Calculated properties

## triclinic C₃H₁₂N₁₂O₃ (space group P1̄, no. 2)
r2SCAN+rVV10 results
hole effective mass at 24 degrees from the crystallographic a direction: 10 mₑ
effective mass of holes in a direction inclined at 6° to [101]: 16 mₑ

## tetragonal CrO₆PdSn (space group P4₂nm, no. 102), at T = 600 K
r²SCAN results
phonon thermal conductivity (κph): 7.9 W/m·K
κL (isotopically pure): 8.0 W/m·K
phonon thermal conductivity κph in grains of size 100 nm: 5.9 W/m·K
lattice thermal diffusivity: 2.2 mm²/s
constant-volume heat capacity: 3.53 MJ/(m³ K)
heat-capacity-weighted anharmonic linewidth-to-frequency ratio in percent: 2.4

## (010)-oriented orthorhombic ordered Mg₀.₄Cd₀.₆S₀.₈Se₀.₂ surface (space group Imm2, no. 44), 8.2 Å slab
HSE06 results
valence band maximum below the vacuum level: 6.36 eV

## tetragonal B₂CrNb₂ (space group P4/mbm, no. 127)
r²SCAN results
rigidity modulus: 201 GPa
tensile modulus: 482 GPa
transverse contraction ratio: 0.20
mass per unit volume: 7.54 g/cc
incompressibility K: 268 GPa
universal elastic anisotropy index: 0.07

## hexagonal AlOTi₂ (space group P6₃/mmc, no. 194)
r²SCAN results
ε′(633 nm): 10
imaginary part of the dielectric function at 633 nm: 22

## orthorhombic B₂CoNi (space group Amm2, no. 38)
HSE06 results
formation energy per atom: -0.14 eV per atom

## monoclinic As₄Ba₃Si₂ (space group C2/c, no. 15)
r2SCAN+rVV10 and r2SCAN results
electron Fröhlich coupling constant: 1.24
electron polaron binding energy: 22 meV
m*_pol (electron): 0.53 mₑ
dimensionless Fröhlich hole–phonon coupling constant: 2.25
hole polaron stabilization energy: 40 meV
hole polaron effective mass: 2.4 mₑ

## Heusler AlAu₂Sc
r²SCAN results
highest phonon energy ħω_max: 33 meV

## trigonal O₆SrTeV (space group P312, no. 149)
r2SCAN and HSE06 results
second-order elastic constant C11: 235 GPa
second-order elastic constant C12: 122 GPa
second-order elastic constant C13: 52.0 GPa
second-order elastic constant C33: 111 GPa
second-order elastic constant C44: 37.9 GPa
second-order elastic constant C15: -20.0 GPa

## tetragonal AuCu₂Ni (space group I4/mmm, no. 139)
r²SCAN results
CIE L*: 84
a* coordinate in CIELAB color space: -1
b* coordinate in CIELAB colour space: 5
C* value in CIELAB color space: 5

## hexagonal AlC₂Hf₄O (space group P6̄m2, no. 187)
r²SCAN results
plasma energy: 2.99 eV
Fermi velocity vF (rms): 4.13 ×10⁵ m/s
bulk resistivity × electron mean free path: 24.3 ×10⁻¹⁶ Ω m²
ωp,min: 2.09 eV
Drude plasma energy (maximum over directions): 3.35 eV
ρλ along the most favorable axis: 19.6 ×10⁻¹⁶ Ω m²

## Ca2Fe3Si4 (space group Cmcm), double counting: fixed, bands: pbesol, kelvin: 600
PBEsol+DMFT at 600 K with a fixed double counting, paramagnetic results
PM-state E_gap (DMFT): 0.0 eV
m*/m_DFT from DMFT: 2.47
Sommerfeld coefficient γ per formula unit from DMFT: 63.3 mJ/(mol K²)
max. long-lived local moment mz (DMFT, PM phase): 1.22 μ_B
largest DMFT instantaneous local moment m_inst along the spin quantisation axis: 2.03 μ_B

## r-BN, pressurized to 1.5 GPa
HSE06+BSE results
exciton binding energy (lowest direct state): 0.786 eV
lowest dipole-allowed exciton energy: 5.252 eV
refractive index at λ = 589 nm from the Bethe–Salpeter equation: 2.216
experiment: BN (hexagonal, P63/mmc) at ambient pressure: exciton binding energy = 130 meV; BN (phase not stated) at ambient pressure: refractive index = 2.1

## tetragonal Se₂Sr₂Te (space group I4/mmm, no. 139)
rMS-RPBEl results
hole conductivity effective mass (directional harmonic mean): 0.639 mₑ

## cubic O₆Sc₃Y (space group Ia3̄, no. 206)
r²SCAN results
average volume of yttrium atoms by Bader partitioning: 12.2 Å³
average volume of scandium atoms by Bader partitioning: 8.8 Å³
average volume of oxygen atoms by Bader partitioning: 14.6 Å³

## Ti₀.₅₂Cu₀.₃Ir₀.₁₃Co₀.₀₅ amorphous alloy
r²SCAN results
remark: a learned potential made the glass; some cells are partly ordered
dens.: 8.10 g/cc

## rhombohedral ordered Cd₀.₂Hg₀.₆Zn₀.₂S (space group R3m, no. 160)
PBEsol results
lowest zone-centre optic mode frequency (negative when imaginary): 20.58 cm^-1
average lattice thermal conductivity at room temperature: 1.328 W/m·K
lattice thermal conductivity perpendicular to the c axis at room temperature: 1.607 W/m·K
κl,avg (300 K, no isotope scattering): 1.340 W/m·K

## orthorhombic Ca₃Rh₂Sb₃ (space group Cmcm, no. 63)
r²SCAN results
rhodium electric field gradient (Vzz): 5.93 ×10²¹ V/m²
EFG asymmetry parameter η at the Rh site: 0.02

## RbYbO2 (space group R-3m), at 300 K
r²SCAN results
frequency ω at which the normalized cumulative κL of 100 nm grains reaches 50%: 94 cm^-1
frequency ω at which the normalized cumulative κL of 100 nm grains reaches 90%: 163 cm^-1

## tetragonal ordered Cs₀.₅K₀.₅CaAs (space group P4mm, no. 99)
r2SCAN+rVV10 results
energy above the convex hull: 13 meV per atom
cohesion energy: 3.09 eV per atom
mass per unit volume: 3.20 g/cc

## Ca2RhIr3Sn4 (space group C222)
HSE06 results
near-Fermi-level density of states (DOS, window half-width ≈ 0.4 eV): 0.389 states/eV per atom

## RbNa2AgO2 (space group Pnnm)
r²SCAN results
Na quadrupolar coupling constant CQ (absolute value): 7.38 MHz
highest nuclear quadrupole resonance frequency of sodium: 3.70 MHz
silver electric field gradient (Vzz): -26.3 ×10²¹ V/m²
EFG asymmetry parameter η at the Ag site: 0.02
oxygen electric field gradient (Vzz): 8.49 ×10²¹ V/m²
EFG asymmetry parameter η at the O site: 0.15

## triclinic ordered NI₀.₅Br₀.₅Cl (space group P1̄, no. 2)
r2SCAN+D3(BJ) results
average bond length from I to its 2 closest atoms: 2.560 angstrom

## orthorhombic InRaSb (space group Pnma, no. 62)
r2SCAN+rVV10 results
reflectance at 450 nm: 43 %
reflectance at 550 nm: 47 %
reflectance at 633 nm: 43 %
reflectance at 650 nm: 43 %

## tetragonal AgAlCd₂Te₄ (space group I4̄2m, no. 121), pressurized to 6 GPa
r²SCAN results
volume change: -10.19 %

## orthorhombic Br₅NaTl₄ (space group Immm, no. 71)
r2SCAN+rVV10 results
splitting of the top two valence bands: 0.20 eV

## orthorhombic O₆RbUW (space group Imma, no. 74)
r2SCAN+U results
4p-projected electron count per Rb site in the occupied bands: 6.0
occupied Rb 4p band centre relative to the VBM: -10.42 eV
6d-projected electron count per U site in the occupied bands: 1.6
occupied U 6d band centre relative to the VBM: -3.94 eV
5f-projected electron count per U site in the occupied bands: 2.5
occupied U 5f band centre relative to the VBM: -1.50 eV

## orthorhombic AlCuNa₂P₂ (space group Ibam, no. 72)
r²SCAN results
energy above the convex hull: 0.0 meV per atom
cohesion energy: 3.32 eV per atom
mass per unit volume: 3.06 g/cc

## tetragonal AlTiZn₂ (space group P4/mmm, no. 123)
r²SCAN results
average volume of titanium atoms by Bader partitioning: 11.4 Å³
average volume of zinc atoms by Bader partitioning: 16.7 Å³
average volume of aluminum atoms by Bader partitioning: 14.3 Å³

## CaSn (space group I4/mmm)
r²SCAN results
CIE L*: 77
a* coordinate in CIELAB color space: 3
b* coordinate in CIELAB colour space: 5
C* value in CIELAB color space: 5

## monoclinic Ce₂GaRh₂ (space group C2/c, no. 15)
r²SCAN results
fractional change in magnetic moment per fractional change in volume: 2.01
incompressibility K: 85.4 GPa

## Cd5ZnSTe5 (space group P3m1)
PBEsol results
hole conductivity effective mass (directional harmonic mean): 0.155 mₑ